compound  symmetry  theory  result
CdHgSSe  P3m1  PET-OMAD-S (machine-learned potential)  unit cell volume (4 atoms) 106.8 Å³
BaMg3Ga2Ge2O10Cl2  P-1  hybrid DFT (HSE06)  unit cell volume 279.2 Å³; number of formula units Z 1
Sb2Se3  Pnma  SevenNet-0+D3(BJ) (machine-learned potential)  unit cell volume (20 atoms) 521.3 Å³
TiSn3S6Se2  C2  DFT (r2SCAN)  unit cell volume 570.4 Å³; number of formula units Z 2
In5B2P5As2  Imm2  DFT (PBEsol)  unit cell volume (Z = 2) 602.6 Å³
Sr4S2BrCl3  Cm  DFT (r2SCAN)  unit cell volume 619.8 Å³; number of formula units Z 2
indium aluminum antimonide In5Al2Sb7  R3m  DFT (PBEsol)  unit cell volume (hexagonal axes) 1390 Å³; number of atoms in the cell 42
InAl7N8  P4/mmm  PET-MAD-S 1.6 (machine-learned potential)  unit cell volume (16 atoms) 143.2 Å³